hybrid DFT (HSE06) run on MgBaOPo (space group P6_3mc, no. 186), ε_biax = +1% in the (0001) plane finished: theoretical min. direct gap = 2.574 eV, E_strained − E_unstrained = 1.461 meV per atom, average in-plane stress (tensile positive) = 0.822 GPa
DFT (PBEsol) run on Zn2SrMgO4 (space group I-42m, no. 121) finished: V/N = 12.6 Å^3/atom
r2SCAN + spin-orbit coupling run on DyCuSn (space group P63/mmc), electrons (remark: The undoped crystal's own electrons and holes change the coefficient by 10 μV/K or more up to 10²¹ per cm³ at 300 K, up to 10²¹ at 600 K and up to 10²¹ at 900 K, and the second set's often at heavier doping and lower temperature too. Those values hang on the overlap, and on giving electrons and holes the same relaxation time. r2SCAN can close a real gap. In the DFT code and without spin-orbit coupling, HSE06 gives these bands no gap) finished: thermoelectric power at room temperature and a carrier density of 1e+18 cm⁻³ = -3 μV/K, thermoelectric power at room temperature and a carrier density of 1e+19 cm⁻³ = -3 μV/K, thermoelectric power at room temperature and a carrier density of 1e+20 cm⁻³ = -3 μV/K, thermoelectric power at room temperature and a carrier density of 1e+21 cm⁻³ = -2 μV/K
r2SCAN with HSE06 band edges run on zincblende BeTe, substitutional iodine impurity at the tellurium site, optimal growth conditions for forming the defect (remark: further charges may be stable) finished: defect formation energy of the +1 charge state for E_F at the valence band edge = 0.02 eV
vdW-DF3-opt2 run on PbBaS2 (space group Pm, no. 6) (remark: doubtful: it includes the strain energy of another functional's geometry) finished: formation energy = -1.47 eV atom⁻¹
DFT (r2SCAN) run on Lu2S3 (space group Pnma, no. 62), uniaxial [001] strain of +2% finished: V/N = 20.5 Å^3/atom
DFT (r2SCAN) run on Sc2Zn2Al (space group Immm) finished: N_3d(E_F) of Sc in states/(eV·Sc atom) = 1.54, N_3d(E_F) of Zn in states/(eV·Zn atom) = 0.017, N_3p(E_F) of Al in states/(eV·Al atom) = 0.28
DFT (r2SCAN) run on NbOsRbO6 (space group Cm, no. 8) finished: absolute local spin moment on Os including SOC = 0.56 Bohr magnetons, total spin magnetic moment with spin-orbit coupling = 0.12 μB per formula unit
DFT (r2SCAN) run on ordered BaMg0.5Zn1.5Si2 (space group P-4m2, no. 115) finished: absorption cross section per unit volume of a small sphere in water from 400 to 700 nm = 11 μm²/μm³, absorption cross section per unit volume of a small sphere in water from 700 to 1350 nm = 7.0 μm²/μm³
DFT (r2SCAN) run on YCa4S5 (space group I4/mmm, no. 139) finished: K_0 = 68 GPa
hybrid DFT (HSE06) run on Ga4NiCo2Y (space group R-3m, no. 166) finished: V/N = 14.9 Å^3/atom
DFT (r2SCAN) run on ordered YMg0.5Zn1.5Pt2 (space group P-4m2, no. 115) finished: absorption cross section per unit volume of a small sphere in water from 400 to 700 nm = 24 μm²/μm³, absorption cross section per unit volume of a small sphere in water from 700 to 1350 nm = 5.4 μm²/μm³
DFT (r2SCAN) run on Pd12Zn3In (space group P4/mmm) finished: Re(ε) at 633 nm = -8.6, absorptive part ε_2 of the complex permittivity for 633 nm light = 22
hybrid DFT (HSE06) run on diamond cubic Si, complex formed by a substitutional indium dopant and the iron interstitial (remark: shallow levels aren't counted) finished: highest charge state in which the defect is stable = 1 e, most negative thermodynamically stable charge state = 0 e
DFT (r2SCAN) run on Cs2TiW3O12 (space group R-3m) finished: average atomic basin volume of cesium from Bader analysis = 35.6 Å³, average atomic basin volume of titanium from Bader analysis = 6.8 Å³, average atomic basin volume of tungsten from Bader analysis = 8.6 Å³, average atomic basin volume of oxygen from Bader analysis = 13.9 Å³
DFT (r2SCAN) run on LaTeF (space group P63/mmc), at 300 K finished: cubic force at classical thermal amplitudes (% of harmonic) = 16, percentage of the inverse lifetime of heat-carrying phonons due to four-phonon collisions = 14, coherences' conductivity κ_C as a percentage of total lattice thermal conductivity = 2